compound; symmetry; theory; isochoric heat capacity (50 K) [J/(mol K)]; isochoric heat capacity (100 K) [J/(mol K)]; isochoric heat capacity (200 K) [J/(mol K)]; isochoric heat capacity (298 K) [J/(mol K)]; isochoric heat capacity (600 K) [J/(mol K)]; isochoric heat capacity (1000 K) [J/(mol K)]
BiMgO(AsO4); P-1, triclinic; DFT-r2SCAN; 26.4; 64.0; 119.2; 148.8; 182.4; 192.8
Ba4FeTi2O10 (barium iron titanium oxide); Cmce, orthorhombic; r2SCAN+U; 76; 165; 282; 342; 400; 415
BiNF3; C2/c, monoclinic; r2SCAN+rVV10; 38.0; 68.0; 98.0; 108.5; 117.5; 121.0
Y3ONSe2; C2/m; DFT-r2SCAN; 38.5; 88.2; 134.4; 152.6; 168.0; 172.2
MgCoPdO4 (magnesium cobalt palladium oxide); Imma, orthorhombic; r2SCAN+U; 11.9; 42.7; 100.1; 130.9; 161.7; 169.4
Rb2WBr6 (rubidium tungsten bromide); C2/m, monoclinic; r2SCAN+U+rVV10; 133.2; 186.3; 213.3; 218.7; 223.2; 224.1
MnIn2SnO6 (manganese indium tin oxide); R3, rhombohedral; r2SCAN+U; 29; 81; 158; 197; 234; 244
DyBi2O4Br; P4/mmm, tetragonal; DFT-r2SCAN; 52.8; 96.8; 148.0; 171.2; 191.2; 196.8